Simulation summary

r²SCAN predicts that ZnPtPdCa2 [Imm2] has a formation energy of -0.83 eV per atom.